Computed values

Compound; Method; Remark; Result
In(101)/Ga-terminated Ti2GaC(0001) (211 MAX type) interface; r2SCAN+rVV10; -; "reversible work per unit area to separate the interface into two free surfaces 1.43 J/m^2; W_adh (upper limit 2 × metal surface energy) 1.03 J/m^2; angle of contact 0 degrees; equilibrium interface separation deq 2.49 Å"
film of AuSn4(001) [Ccce] on GeSb2Te4(0001) [R-3m]; r2SCAN+rVV10; this method failed a lab check: work of separation; work per unit area to separate the interface into two free surfaces 0.39 J/m^2
film of ZnTe(110) [F-43m] on Al2O3(100) [C2/m]; r2SCAN+rVV10; -; "work per unit area to separate the interface into two free surfaces 0.21 J/m^2; shortest nearest-neighbour distance across the interface 3.27 Å; interface dipole potential -0.10 eV"
film of NaF(100) [Fm-3m] on MgTe(10-10) [P63mc], fit 2; r2SCAN+rVV10; -; "work per unit area to separate the interface into two free surfaces 0.401 J/m^2; shortest nearest-neighbour distance across the interface 1.93 Å; interface dipole potential -2.79 eV"